We ran r2SCAN meta-GGA on NiTi2O5 (Cmcm) and found that its cell volume is 359.0 Å³, its number of atoms in the cell is 32 and its volume per atom is 11.22 Å³.
When Ni₃InPbS₂ (R3̄m) is calculated with r2SCAN meta-GGA, the unit-cell volume (hexagonal axes, 21 atoms) is 359.5 Å³ and the volume per atom is 17.12 Å³.
When ScNiGa (P6̄2m) is calculated with PET-OMat-S (machine-learned potential), the unit cell volume (9 atoms) is 140.7 Å³.
We ran r²SCAN+rVV10 on PbAl2Se2S2 (Cccm) and found that its volume of the conventional unit cell (28 atoms) is 687.4 Å³ and its volume per atom is 24.55 Å³.
When LaO (P4/nmm) is calculated with r2SCAN meta-GGA, the cell volume V (40 atoms) is 708.0 Å³.
When Ba₃In₂O₆ (I4/mmm) is calculated with r2SCAN meta-GGA, the unit-cell volume is 382.4 Å³ and the number of formula units Z is 2.
When Sr3Ca3Ga4 (Amm2) is calculated with r2SCAN meta-GGA, the conventional cell volume is 633.6 Å³ and the number of formula units Z is 2.
When BaLaTi₂O₅ (P4/mmm) is calculated with MACE-MPA-0 (machine-learned potential), the unit cell volume (Z = 1) is 123.8 Å³.
When PtRuO₄ (Cmmm) is calculated with r2SCAN meta-GGA, the unit cell volume (Z = 2) is 128.6 Å³ and the volume per atom is 10.72 Å³.
We ran MACE-MPA-0 (machine-learned potential) on IrIn₂ (Fm3̄m) and found that its volume of the conventional unit cell (12 atoms) is 262.9 Å³ and its volume per atom is 21.91 Å³.
When Ag₂GaAsSe₄ (I4̄) is calculated with DFT (PBEsol), the unit cell volume is 413.4 Å³, the number of atoms in the cell is 16 and the volume per atom is 25.84 Å³.
When Co₂Si₂Ge (P3̄m1) is calculated with TM, the cell volume V is 61.01 Å³ and the number of atoms in the cell is 5.
When Sc3CuAl3Ge2 (P-62m) is calculated with r2SCAN meta-GGA, the unit cell volume is 154.4 Å³ and the number of formula units Z is 1.
We ran r2SCAN meta-GGA on LaVFe₁₁ (Imm2) and found that its volume of the conventional unit cell is 358.5 Å³ and its number of formula units Z is 2.
When ordered LaGe₀.₅Si₁.₅ (Imm2) is calculated with HSE06 hybrid DFT, the unit cell volume is 266.4 Å³, the number of atoms in the cell is 12 and the volume per atom is 22.20 Å³.
When CaNi₃B₂ (P6₄22) is calculated with r2SCAN meta-GGA, the volume of the unit cell (18 atoms) is 193.1 Å³ and the volume per atom is 10.73 Å³.
When Rb2K2CdBi2 (R-3m) is calculated with DFT (PBEsol), the volume of the conventional unit cell (hexagonal axes) is 1004 Å³ and the number of formula units Z is 3.
We ran r2SCAN meta-GGA on fcc iridium and found that its unit cell volume (4 atoms) is 57.22 Å³.
We ran r2SCAN meta-GGA on BaPtAuGe₂ (I4̄m2) and found that its unit cell volume is 226.1 Å³ and its number of formula units Z is 2.
When MgZn₂HgSe₄ (Aem2) is calculated with PET-OMAD-S (machine-learned potential), the cell volume is 791.5 Å³, the number of formula units Z is 4 and the volume per atom is 24.73 Å³.
When ordered Hf₀.₂₅Zr₀.₇₅Sb₀.₅As₀.₅ (P3m1) is calculated with SevenNet-0 (machine-learned potential), the unit cell volume (8 atoms) is 179.0 Å³.
When Ge5S2Te3 (I4/mmm) is calculated with DFT (PBEsol), the volume of the conventional unit cell is 466.1 Å³, the number of formula units Z is 2 and the volume per atom is 23.30 Å³.
When Cd₂SeBr₂ (I4̄m2) is calculated with HSE06+D3, the conventional cell volume is 304.5 Å³ and the number of formula units Z is 2.
We ran PET-OMat-S (machine-learned potential) on GaAlSb₂ (P4̄m2) and found that its conventional cell volume is 120.5 Å³ and its number of formula units Z is 1.
We ran PET-MAD-S 1.6 (machine-learned potential) on zincblende mercury(II) sulfide and found that its volume of the conventional unit cell (Z = 4) is 209.2 Å³ and its volume per atom is 26.15 Å³.
When Cs₄Mn₃Br₁₂ (Cmmm) is calculated with r²SCAN+U, the cell volume is 1269 Å³ and the number of formula units Z is 2.
We ran PET-MAD-S 1.6 (machine-learned potential) on Zr2Ti4MoN7 (C2/m) and found that its unit cell volume (Z = 2) is 291.1 Å³.
We ran r2SCAN meta-GGA on BaPt2S3 (P41212) and found that its volume of the conventional unit cell (Z = 4) is 575.3 Å³ and its volume per atom is 23.97 Å³.
We ran MS-B86bl on CrCu₃Te₄ (P4̄3m) and found that its unit cell volume (Z = 1) is 207.6 Å³.
We ran DFT (PBE) on Pd2TiIn (Fm-3m) and found that its volume of the conventional unit cell is 269.0 Å³ and its number of atoms in the cell is 16.
We ran r2SCAN meta-GGA on PrIr2B2 (Fddd) and found that its unit-cell volume is 605.6 Å³ and its number of formula units Z is 8.
We ran DFT (PBE) on Sr₂FeO₃F (P4/nmm) and found that its conventional cell volume is 199.1 Å³, its number of atoms in the cell is 14 and its volume per atom is 14.22 Å³.